First-principles data

compound & method & unit-cell volume [Å³] & number of formula units Z \\
\hline
hexagonal Bi$_2$Ge$_2$Te$_5$ & r²SCAN+rVV10 & 280.4 & 1 \\